First-principles data

SrCa₅O₆ (space group P3̄m1, No. 164) by r²SCAN -> calculated band gap 4.00 eV